DFT results

| Crystal | Space group | Functional | Unit cell volume [Å³] | Number of formula units Z | Volume per atom [Å³] |
|---|---|---|---|---|---|
| NiCu5 | Cmmm, no. 65 | r²SCAN | 134.7 | 2 | 11.23 |